Calculated properties

Mo₂WTiSi₈ (#123); DFT-HSE06; lowest optical-branch frequency at the BZ center (negative for an imaginary mode): 112.7 cm-1
PdMn₂Cr (#225); MACE-MPA-0 (machine-learned potential) (remark: doubtful: the cell is unstable against strain in DFT); shear modulus (VRH average): 52.05 GPa; Young's modulus E in the Hill approximation: 138.4 GPa; elastic stiffness c11: 165.1 GPa; elastic stiffness c12: 119.7 GPa; elastic stiffness c44: 89.80 GPa; ν_H: 0.329
(0 0 1) beta-platinic oxide surface, 4.7 Å thin film; DFT-PBEsol; work function: 5.6 eV
Ba4TeSeS2 (P2/m), at 300 K; r2SCAN+rVV10; upper cut-off frequency enclosing 50% of the integrated spectral thermal conductivity κ(ω) for 100 nm grains: 49 cm-1; upper cut-off frequency enclosing 90% of the integrated spectral thermal conductivity κ(ω) for 100 nm grains: 93 cm-1
P63/mmc Zr(0001) on F-43m InP(111)A, fit 3; r2SCAN+rVV10 with HSE06 band edges (remark: this method failed a lab check: a barrier's change between two metals on one substrate); Schottky barrier Φ_n: 0.768 eV; Schottky barrier Φ_p: 0.614 eV
Na2GeBr4 (Pbam); r2SCAN+rVV10; nearest-neighbour bond length d(Ge–Br): 2.79 Å; nearest-neighbour bond length d(Na–Br): 2.94 Å
dicopper sulfide (#44); DFT-r2SCAN; ε′(633 nm): 12; absorptive part ε_2 of the complex permittivity for 633 nm light: 2.2
(0 0 1) Mo₇CrCa₈Ba₈F₅₆ surface (#1); r2SCAN+U; specific surface energy: 0.5 J m-2
Lu3Os (Pnma); DFT-r2SCAN; ΔH_f: -0.3 eV/atom
UCa₂N₃ (#71); DFT-r2SCAN; abs(m_spin) on U (SOC): 0.86 Bohr magnetons
dicalcium lead tetraoxide (#55), calculated at 600 K; DFT-r2SCAN; median heat-carrier MFP: 13 nm; median v_g (heat carriers): 2.8 km s⁻¹; median heat-carrier lifetime: 4.3 ps
SnNpLi₂Cl₈ (#2); r2SCAN+rVV10; magnetic moment per atom: 0.2 μ_B/atom
Bi₂ScKO₆ (#146); WC; ΔH_f: -1.8 eV/atom
Ta₃SeCl₇ (#156); DFT-HSE06; calculated E_gap: 1.6 eV
sudburyite (palladium monoantimonide); DFT-r2SCAN; Drude plasma energy: 6.8 eV; rms Fermi velocity: 0.94 ×10⁶ m/s; ω_log: 9.1 meV; root-mean-square phonon energy ħω_2 weighted by electron–phonon coupling: 11 meV; λ⟨(ħω)²⟩: 69 meV²; energy below which phonons contribute 50% of the EPC constant λ: 8.1 meV
Cu3SbSe3 (Pnma), Te on Sb's site, in the growth that favours it most; r2SCAN with HSE06 band edges (remark: further charges may be stable); formation energy for E_F in the middle of the band gap: 1.11 eV